{"formula": "intermetallic Ag₄ZnIn₂", "sg": "C2/m", "xc": "DFT (r2SCAN)", "field gradient Vzz (Zn) [×10²¹ V/m²]": -5.20, "field gradient's asymmetry (Zn)": 0.94, "quadrupole coupling size (Zn) [MHz]": 15.3, "highest NQR line (Zn) [MHz]": 4.09, "field gradient Vzz (In) [×10²¹ V/m²]": 12.0, "field gradient's asymmetry (In)": 0.52}
{"formula": "intermetallic La₂Pd₃Zn₄Al", "sg": "P4̄m2", "xc": "DFT (r2SCAN)", "field gradient Vzz (La) [×10²¹ V/m²]": 2.82, "field gradient's asymmetry (La)": 0.06, "quadrupole coupling size (La) [MHz]": 14.0, "highest NQR line (La) [MHz]": 3.01, "field gradient Vzz (Al) [×10²¹ V/m²]": -1.51, "field gradient's asymmetry (Al)": 0.00}
{"formula": "intermetallic Ca₃ZnAl", "sg": "Cmcm", "xc": "DFT (r2SCAN)", "field gradient Vzz (Zn) [×10²¹ V/m²]": -0.35, "field gradient's asymmetry (Zn)": 0.10, "quadrupole coupling size (Zn) [MHz]": 1.03, "highest NQR line (Zn) [MHz]": 0.308, "field gradient Vzz (Al) [×10²¹ V/m²]": 0.23, "field gradient's asymmetry (Al)": 0.22}
{"formula": "C₁₈H₁₃Br", "sg": "P1̄", "xc": "r²SCAN+rVV10", "field gradient Vzz (Br) [×10²¹ V/m²]": 73.8, "field gradient's asymmetry (Br)": 0.07, "quadrupole coupling size (Br) [MHz]": 551, "highest NQR line (Br) [MHz]": 276}
{"formula": "K4La3BiS8", "sg": "R-3m", "xc": "r²SCAN+rVV10", "field gradient Vzz (La) [×10²¹ V/m²]": 5.94, "field gradient's asymmetry (La)": 0.03, "quadrupole coupling size (La) [MHz]": 29.6, "highest NQR line (La) [MHz]": 6.33, "field gradient Vzz (Bi) [×10²¹ V/m²]": -4.45, "field gradient's asymmetry (Bi)": 0.00}
{"formula": "actinium nickel technetium oxide (AcNiTcO₆)", "sg": "P312", "xc": "r²SCAN+U", "field gradient Vzz (Tc) [×10²¹ V/m²]": 0.068, "field gradient's asymmetry (Tc)": 0.00, "quadrupole coupling size (Tc) [MHz]": 0.212, "highest NQR line (Tc) [MHz]": 0.035, "field gradient Vzz (O) [×10²¹ V/m²]": 2.91, "field gradient's asymmetry (O)": 0.37}
{"formula": "neodymium iron silicide (NdFeSi)", "sg": "P4/nmm", "xc": "DFT (r2SCAN)", "field gradient Vzz (Fe) [×10²¹ V/m²]": -0.76, "field gradient's asymmetry (Fe)": 0.05, "field gradient Vzz (Si) [×10²¹ V/m²]": 0.88, "field gradient's asymmetry (Si)": 0.18}
{"formula": "intermetallic Y₂MgSn₂", "sg": "Immm", "xc": "DFT (r2SCAN)", "field gradient Vzz (Y) [×10²¹ V/m²]": -2.83, "field gradient's asymmetry (Y)": 0.84, "field gradient Vzz (Mg) [×10²¹ V/m²]": 0.52, "field gradient's asymmetry (Mg)": 0.92, "quadrupole coupling size (Mg) [MHz]": 2.50, "highest NQR line (Mg) [MHz]": 0.670}